Computed values

r²SCAN with spin–orbit coupling gives tetragonal Co₂PdPt₄Cu (P4mm, #99) a spin magnetisation of 0.59 T. r²SCAN with spin–orbit coupling predicts that NiPd (Pmma) has a spin magnetisation of 0.55 T. r²SCAN with spin–orbit coupling gives trigonal Nb₃Co₄Ga₂ (P3̄m1, #164) a spin magnetisation of 0.47 T. r²SCAN with spin–orbit coupling gives tetragonal LaYCo₄P₄ (P4/mmm, #123) a spin magnetisation of 0.26 T. r²SCAN with spin–orbit coupling predicts that hexagonal TiVC₂ (P6₃/mmc, #194) has a spin magnetisation of 0.20 T. r²SCAN with spin–orbit coupling gives NiRh3Ga (Cmcm) a spin magnetisation of 0.22 T. r²SCAN with spin–orbit coupling predicts that tetragonal V₅Mo₄Pd (P4/mmm, #123) has a spin magnetisation of 0.13 T. r²SCAN with spin–orbit coupling gives orthorhombic RbFeZrS₃ (Cmcm, #63) a spin magnetisation of 0.25 T. r²SCAN with spin–orbit coupling gives monoclinic Ni₈RuRh₂ (C2/m, #12) a spin magnetisation of 0.86 T. r²SCAN with spin–orbit coupling gives tetragonal GdBiV₂O₈ (I4̄m2, #119) a spin magnetisation of 0.48 T. r²SCAN with spin–orbit coupling predicts that V5Cr4Fe (P4/mmm) has a spin magnetisation of 0.23 T. r²SCAN with spin–orbit coupling predicts that Fe2Rh3Cu (P-3m1) has a spin magnetisation of 1.39 T. r²SCAN with spin–orbit coupling predicts that cubic ScCo₄Ag (F4̄3m, #216) has a spin magnetisation of 0.91 T. r²SCAN with spin–orbit coupling predicts that monoclinic Fe₂Co₂Ni₃ (C2/m, #12) has a spin magnetisation of 1.73 T. r²SCAN with spin–orbit coupling gives orthorhombic SrMg₂VF₈ (Cmmm, #65) a spin magnetisation of 0.22 T. r²SCAN with spin–orbit coupling predicts that cubic Ti₂FeCo (Fm3̄m, #225) has a spin magnetisation of 0.22 T. r²SCAN with spin–orbit coupling predicts that NiPd4 (I4/mmm) has a spin magnetisation of 0.34 T. r²SCAN with spin–orbit coupling gives MnCo3C (Pm-3m) a spin magnetisation of 1.70 T. r²SCAN with spin–orbit coupling gives orthorhombic Ni₄CuZn₂ (Immm, #71) a spin magnetisation of 0.23 T. r²SCAN with spin–orbit coupling predicts that cubic TaFe₄Sn (F4̄3m, #216) has a spin magnetisation of 1.25 T. r²SCAN with spin–orbit coupling gives tetragonal Ni₆SbSe₂ (I4mm, #107) a spin magnetisation of 0.08 T. r²SCAN with spin–orbit coupling predicts that rhombohedral Fe₄Co₃ (R3̄m, #166) has a spin magnetisation of 2.46 T. r²SCAN with spin–orbit coupling gives orthorhombic Fe₂Co₃Ni (Cmmm, #65) a spin magnetisation of 2.07 T. r²SCAN with spin–orbit coupling gives cubic TiMnRhPt (F4̄3m, #216) a spin magnetisation of 1.04 T.